Simulation summary

formula & space group & method & remark & result \\
\hline
Sr2ZnOsO6 & Fm-3m & DFT (PBEsol) & - & volume of the unit cell (Z = 4) 494.3 Å³ \\
La4MgAgZn2 & R-3m & r2SCAN meta-GGA & - & volume of the unit cell (hexagonal axes) 670.1 Å³; number of atoms in the cell 24 \\
La8Sc7AlO24 & P-1 & HSE06 hybrid DFT & - & volume of the unit cell (Z = 1) 518.8 Å³ \\
CrRh4 & I4/m & r2SCAN meta-GGA & - & volume of the unit cell (10 atoms) 136.9 Å³ \\
Ir2CuPt & Fm-3m & r²SCAN+D3(BJ) & - & volume of the unit cell 222.0 Å³; number of formula units Z 4; volume per atom 13.87 Å³ \\
MgZnSeTe & Cc & r2SCAN meta-GGA & - & volume of the unit cell 442.1 Å³; number of formula units Z 4 \\
ScSI & Pmmn & revPBE & it relaxed far from the starting structure & volume of the unit cell 243.8 Å³; number of formula units Z 2; volume per atom 40.64 Å³ \\
dysprosium arsenide & Fm-3m & HSEsol & - & volume of the unit cell 189.6 Å³; number of atoms in the cell 8; volume per atom 23.70 Å³ \\
BaTaIr6Si4 & P6/mmm & PET-OMat-S (machine-learned potential) & - & volume of the unit cell (Z = 1) 199.2 Å³ \\
ordered ZnSe0.75Te0.25 & I-42m & vdW-DF3-opt1 & - & volume of the unit cell (16 atoms) 381.1 Å³; volume per atom 23.82 Å³ \\
La2TbTiO6 & P21/c & r²SCAN+U & - & volume of the unit cell (60 atoms) 840.6 Å³ \\
Mn2Ir3Ni3 & P4mm & PET-OMat-S (machine-learned potential) & - & volume of the unit cell 101.5 Å³; number of formula units Z 1 \\
ordered Zr0.5Ti0.5GeSi & C2 & r2SCAN meta-GGA & - & volume of the unit cell (12 atoms) 194.3 Å³; volume per atom 16.19 Å³ \\
InAl5As3P3 & P3m1 & MS1 & - & volume of the unit cell 272.5 Å³; number of formula units Z 1; volume per atom 22.71 Å³ \\
K2BrCl & R-3m & HSEsol & - & volume of the unit cell (hexagonal axes) 392.0 Å³; number of atoms in the cell 12 \\
CsAu3NI & P3m1 & DFT (PBEsol) & - & volume of the unit cell 187.5 Å³; number of atoms in the cell 6 \\